First-principles data

According to r²SCAN+rVV10, non-crystalline Ta₀.₅₄Si₀.₃Al₀.₀₈La₀.₀₈O₂.₁₉ (remark: a learned potential made the glass) has an average Z*(Al) of 3.09 e, an average Z*(La) of 4.25 e, an average Z*(O) of -2.14 e, an average Z*(Si) of 3.72 e and an average Z*(Ta) of 5.56 e.
According to r2SCAN meta-GGA, Ba2Ag2Al in C2/c has a principal component of the electric field gradient at the aluminum site of -0.23 ×10²¹ V/m², an EFG asymmetry parameter η at the Al site of 0.16, an Al quadrupolar coupling constant C_Q (absolute value) of 0.830 MHz and a highest NQR transition frequency for Al of 0.248 MHz.